formula, space group, case, method, remark, formation energy for EF in the middle of the band gap [eV]
Hg2GeSiAs4, I-4, "O on As's site, in the growth that favours it most", r²SCAN+rVV10 with HSE06 band edges, -, 2.32
Ca4As3, Pbam, "phosphorus atom occupying an arsenic lattice site (PAs), 8i site, fractional coordinates 0.16, 0.18, 0.23, growth regime where this defect forms most readily", r²SCAN+rVV10 with HSE06 band edges, further charges may be stable, -0.02
MgHgCd2Se4, I-42m, "Hg vacancy, in the growth that favours it most", r²SCAN+rVV10 with HSE06 band edges, -, 1.90
chalcopyrite GaAlAs2, -, "arsenic on the aluminum site (AsAl), growth conditions most conducive to defect formation", r²SCAN with HSE06 band edges, further charges may be stable, 1.46
Na2HfSi2O7, P-1, "vacancy on the hafnium sublattice (VHf), growth conditions most conducive to defect formation", r²SCAN with HSE06 band edges, -, 3.47
SrAu2S2, I41/amd, "fluorine atom occupying a sulfur lattice site (FS), growth conditions most conducive to defect formation", r²SCAN+rVV10 with HSE06 band edges, -, 1.81
BiSc(BO3)2, R-3, "vacancy on the bismuth sublattice (VBi), growth conditions most conducive to defect formation", r²SCAN with HSE06 band edges, -, 1.20
In2(CN2)3, R-3c, "vacancy on the indium sublattice (VIn), at the chemical potentials of the host's decomposition phases", r²SCAN with HSE06 band edges, -, 5.43
Zn2TeS, Cm, "interstitial sulfur (S_i), growth conditions most conducive to defect formation", r²SCAN with HSE06 band edges, further charges may be stable, 2.48
Y6SeO12, R-3, "fluorine atom occupying an oxygen lattice site (FO), 18f site at (0.03, 0.23, 0.4), in equilibrium with the host's decomposition products", r²SCAN with HSE06 band edges, further charges may be stable, 0.53
SrCa8As6, R-3, "lithium atom occupying a calcium lattice site (LiCa), 18f site at (0.0, 0.34, 0.78), most favorable growth conditions for the defect", r²SCAN+rVV10 with HSE06 band edges, -, 0.51
2-MnP4, -, "oxygen atom occupying a phosphorus lattice site (OP), 2i site, fractional coordinates 0.3, 0.65, 0.42, growth regime where this defect forms most readily", r²SCAN with HSE06 band edges, further charges may be stable, 2.77
LiCa7Ge3H3, Pnma, "interstitial hydrogen (H_i), growth conditions most conducive to defect formation", r²SCAN with HSE06 band edges, -, 0.52
wurtzite BeTe, P63mc, "O on Te's site, in the growth that favours it most", r²SCAN with HSE06 band edges, -, 2.91
Ag2HgGeTe2S2, C2, "vacancy on the germanium sublattice (VGe), growth conditions most conducive to defect formation", r²SCAN+rVV10 with HSE06 band edges, -, 1.65
Ba4B2ON4, Cmce, "interstitial hydrogen (H_i), growth conditions most conducive to defect formation", r²SCAN with HSE06 band edges, -, 0.90
hexagonal ZnS, -, "iron atom occupying a zinc lattice site (FeZn), growth conditions most conducive to defect formation", r²SCAN with HSE06 band edges, -, 0.28
ZnSnSbAs, Cc, "vacancy on the zinc sublattice (VZn), growth conditions most conducive to defect formation", r²SCAN+rVV10 with HSE06 band edges, further charges may be stable, 1.28
C10H6N2O4, P-1, "Cl on O's site, site 2i at 0.29 0.43 0.92, in equilibrium with the phases into which the crystal would decompose", r²SCAN+rVV10 with HSE06 band edges, -, 0.82
Ag2Zn3F8, C2/m, "interstitial hydrogen (H_i), growth conditions most conducive to defect formation", r²SCAN with HSE06 band edges, -, 1.03
Ca2TiSnSi2O10, P-1, "vacancy on the silicon sublattice (VSi), growth conditions most conducive to defect formation", r²SCAN with HSE06 band edges, further charges may be stable, 5.37
high-pressure clinoenstatite (MgSiO3), -, "vacancy on the oxygen sublattice (VO), 8f site at (0.12, 0.27, 0.13), most favorable growth conditions for the defect", r²SCAN with HSE06 band edges, further charges may be stable, 1.55
Ag4CdSi2S7, Cc, "N on S's site, site 4a at 0.24 0.18 0.85, in the growth that favours it most", r²SCAN with HSE06 band edges, further charges may be stable, 1.42
Zr3SiO8, I-42m, "aluminum atom occupying a zirconium lattice site (AlZr), 4d site at (0, 0.5, 0.25), at the chemical potential limit giving the lowest defect formation energy", r²SCAN with HSE06 band edges, -, 0.21
Mg2HgZnS4, I-42m, "vacancy on the mercury sublattice (VHg), growth conditions most conducive to defect formation", r²SCAN with HSE06 band edges, -, 2.14
Bi7Nb3O18, P1, "fluorine atom occupying an oxygen lattice site (FO), 1a (0.31, 0.47, 0.93), allowed μi giving the lowest defect ΔHf", r²SCAN with HSE06 band edges, further charges may be stable, -0.32
cubic RuTe2, -, "bromine atom occupying a tellurium lattice site (BrTe), growth conditions most conducive to defect formation", r²SCAN with HSE06 band edges, -, 0.77
BeCdSn2As4, I-4, "Ni on Sn's site, site 2d at 0 0.5 0.75, in the growth that favours it most", r²SCAN+rVV10 with HSE06 band edges, -, 1.68
ReO3-type ScF3, -, "interstitial scandium (Sc_i), growth conditions most conducive to defect formation", r²SCAN with HSE06 band edges, -, -5.53
Te2O5, P21, "chlorine atom occupying an oxygen lattice site (ClO), 2a site (0.12, 0.35, 0.49), in equilibrium with the host's decomposition products", r²SCAN with HSE06 band edges, -, 1.36
Sr6Sc2Al4O15, C2, "Sr vacancy, site 4c at 0.16 0.55 0.97, in the growth that favours it most", r²SCAN with HSE06 band edges, -, 0.68
Rb3Ac2BiS6, C2/m, "vacancy on the sulfur sublattice (VS), Wyckoff position 8j (0.23, 0.34, 0.71), chemical potential limit giving the lowest defect formation energy", r²SCAN+rVV10 with HSE06 band edges, -, 2.61